First-principles data

Task: estimate the r2SCAN result for the (001) surface of MgCoGaO4 (Imma).
Answer: adsorption energy of H₂O at a cation site -1.37 eV, adsorption energy of CO at a cation site -1.39 eV and relative energy of adsorption ΔEad(CO) − ΔEad(H₂O) at a surface metal or metalloid ion -0.02 eV